tetragonal Li2Sn5 (space group P4/mbm) | r2SCAN | elastic constant (C11): 63.5 GPa | elastic constant (C12): 56.1 GPa | elastic constant (C13): 21.9 GPa | elastic constant (C33): 99.1 GPa | elastic constant (C44): 26.3 GPa | elastic constant (C66): 17.0 GPa
monoclinic NaOsH2Br8 (space group C2/m) | r2SCAN+rVV10 | largest spin moment within a sphere: 1.68 μB
tetragonal Zr4MnNi (space group I422) | r2SCAN + SOC | magnetic anisotropy constant: -0.76 MJ/m³ | magnetic anisotropy energy: -0.55 meV per magnetic atom
monoclinic CuSnF5 (space group C2/c) | r2SCAN | formation energy: -2.21 eV/atom
rhombohedral K5Pa3Se8 (space group R-3m) | r2SCAN+rVV10 | electron density of states mass: 8.0 m_e | effective density of conduction states at 300 K: 5.7e+20 per cm³ | distance to the next conduction band of its spin: 0.00 eV | hole density of states mass: 14 m_e | effective density of valence states at 300 K: 1.4e+21 per cm³ | distance to the next valence band of its spin: 0.02 eV
hexagonal SrIn2As2 (space group P63/mmc) | r2SCAN+rVV10 (remark: may be too low, without LO-TO splitting) | highest phonon frequency: 217 cm-1
In0.1875Al0.6875Ga0.125N/InGaN (12.5% In) heterojunction, (10−10) orientation, at the in-plane lattice constant of GaN | HSE06 + SOC | electron barrier from the first layer into the second: -0.478 eV | calculated first layer's gap: 3.73 eV | calculated second layer's gap: 2.77 eV
triclinic Na7In3Se8 (space group P-1) | r2SCAN+rVV10 shifted to the HSE06 gap | refractive index at 589 nm (at 38° from c): 2.44 | refractive index at 589 nm (at 42° from b): 2.48 | refractive index at 589 nm (at 15° from a): 2.54
tetragonal CuBO2 (space group I-42d) | r2SCAN + SOC (remark: The undoped crystal's own electrons and holes change the coefficient by 10 μV/K or more up to 10¹⁹ per cm³ at 900 K, and the second set's often at heavier doping and lower temperature too. Those values, of which some even have their sign reversed, hang on the gap, and on giving electrons and holes the same relaxation time. r2SCAN usually makes a gap too narrow. HSE06 gives these bands a gap of 2.85 eV; The holes are so heavy that they may hop rather than move in bands, which the calculation assumes) | undoped conductivity over relaxation time (900 K): 0.032 ×10¹⁸ per Ω m s
monoclinic BaAg3Sb2 (space group C2/m) | r2SCAN+rVV10 | volume: 25.6 Å³/atom
Cs4BeSb2 (space group R-3m) | BEEF-vdW | electron effective mass: 0.29 m_e
trigonal NiRhRuO6 (space group P-31c) | r2SCAN+U | field gradient Vzz (Ru): 1.81 ×10²¹ V/m² | field gradient's asymmetry (Ru): 0.00 | quadrupole coupling size (Ru): 20.1 MHz | highest NQR line (Ru): 6.04 MHz | field gradient Vzz (O): -4.22 ×10²¹ V/m² | field gradient's asymmetry (O): 0.75